Computed values

Crystal, Space group, Theory, Result
Ca2Cu(PO4)2, C2/m, r2SCAN+U, quadrupole coupling size (Cu) 46.4 MHz; highest NQR line (Cu) 23.3 MHz; field gradient Vzz (P) -2.50 ×10²¹ V/m²; field gradient's asymmetry (P) 0.83
TaVW14, No. 65, DFT-r2SCAN, quadrupole coupling size (V) 1.12 MHz; highest NQR line (V) 0.231 MHz
CaMg30ZnO32, P4/mmm, DFT-r2SCAN, quadrupole coupling size (Zn) 17.2 MHz; highest NQR line (Zn) 5.16 MHz
RbK2TaTe4, No. 121, r2SCAN+rVV10, quadrupole coupling size (K) 3.11 MHz; highest NQR line (K) 1.56 MHz; field gradient Vzz (Ta) 0.65 ×10²¹ V/m²; field gradient's asymmetry (Ta) 0.00; quadrupole coupling size (Ta) 49.8 MHz; highest NQR line (Ta) 10.7 MHz
SrMoO4, No. 14, DFT-r2SCAN, quadrupole coupling size (Mo) 3.91 MHz; highest NQR line (Mo) 1.05 MHz
ordered Sc2Mg0.5Zn0.5, No. 123, DFT-r2SCAN, quadrupole coupling size (Zn) 2.90 MHz; highest NQR line (Zn) 0.870 MHz
Zr2Co2Ir2ZnIn, P-4m2, DFT-r2SCAN, quadrupole coupling size (Zn) 1.22 MHz; highest NQR line (Zn) 0.367 MHz; field gradient Vzz (In) 0.08 ×10²¹ V/m²; field gradient's asymmetry (In) 0.00; quadrupole coupling size (In) 1.54 MHz; highest NQR line (In) 0.256 MHz
Ba2Au4BiSb3, P-4m2, r2SCAN+rVV10, quadrupole coupling size (Bi) 578 MHz; highest NQR line (Bi) 96.3 MHz